LuYKF7 (Amm2) was studied in HSE06 (remark: doubtful: it includes the strain energy of another functional's geometry), where its formation energy referenced to the Cmmm phases of KY2F7 and KLu2F7 equals 0.668 meV/atom.